Simulation summary

trigonal Ag2CaSn2Y (#164) | PET-MAD-S 1.6 (machine-learned potential) (remark: without LO-TO splitting) | highest phonon wavenumber at q = 0 (without LO–TO splitting) 203 cm^-1